First-principles data

When HRhZn (P4/mmm, tetragonal) is calculated with r2SCAN, the enthalpy of formation is -0.20 eV/atom.
We ran VASP (PBE) on As-doped Al₃₀In₆N₃₆ and found that its defect energy level relative to the valence band maximum is 0.5401 eV, its barrier to non-radiative hole capture is 0.0655 eV, its peak temperature in the DLTS spectrum is 287 K and its radiative electron-capture coefficient Cn is 2.28 10⁻¹³ cm³/s.
We ran PBEsol on sulvanite-type Cu₃NbTe₄ and found that its Poisson's ratio (Voigt–Reuss–Hill average) is 0.232, its longitudinal sound velocity vl (polycrystalline) is 3.233 km/s, its polycrystalline transverse sound velocity is 1.911 km/s and its elastic-constant Debye temperature TD is 215.1 K.
When a nanosheet of BiSbSe₂Te (double layer, interlayer rotation 180°, Se at the Te top site) is calculated with HSEsol (remark: doubtful), the electron affinity (EA) is 4.68 eV.
When cubic BaTiO3 (Pm-3m) is calculated with PW91, the calculated direct gap Eg,dir is 1.921 eV. Measurements on it find a band gap of 3.41 eV (thermal gap from high-temperature equilibrium conductivity (above 600 C), conductivity minimum vs PO2).
When C₂FeTb (Amm2, orthorhombic) is calculated with r2SCAN (remark: 4f moments left out), the net magnetic moment μ is 0.00 μB per atom.
When AlGa₃P₄ (P3m1, trigonal) is calculated with PET-OMAD-S (machine-learned potential), the K0 is 78 GPa.
We ran PBE on Al₃As₂P (I4̄m2, tetragonal) (uniaxial [001] strain of +3.6%) and found that its lowest optical-branch frequency at the BZ center (negative for an imaginary mode) is 92.65 cm⁻¹ and its direction-averaged optical dielectric constant is 9.205.
We ran PBEsol, harmonic on LiSn₃ (F4̄3m, cubic) (element: Li) and found that its PBEsol rms displacement of Li along one axis at 298 K is 0.181 angstrom.
When ScGaAl2N4 (P-42m) (+3.6% biaxial strain in the (001) plane) is calculated with GW (G0W0 from PBE), the calculated band gap is 3.95 eV.
When Li₃Mg₂O₆Ta (C2/m, monoclinic) is calculated with r²SCAN+U, scaled to measurement, the Mn⁴⁺ R-line energy (r²SCAN+U) is 1.84 eV.
When a nanosheet of MoO₆W (Pm, monoclinic) (2L) is calculated with vdW-DF-C09, the cleavage energy Ecl is 0.49 J/m^2.
We ran r²SCAN+rVV10 fit to orders on Mn₂S₄Sn (Cmmm, orthorhombic) (transition: Néel) and found that its Curie-Weiss temperature from energy mapping is -481 K, its magnon band width W_mag (fit to spin configurations) is 41 meV and its magnon velocity from energy mapping is 17.8 km/s.
When KLiTe (P4/nmm, tetragonal) is calculated with r²SCANh, the calculated band gap is 3.73 eV.
We ran HSE06 on La4PoO4Se (P4/mmm) and found that its calculated band gap is 2.28 eV.
When SrHg3Pb (I4mm) is calculated with r2SCAN, the calculated density is 10.12 g/cm³, the crystal binding energy relative to isolated atoms is 1.51 eV/atom and the density of states at the Fermi energy is 0.39 per eV per atom.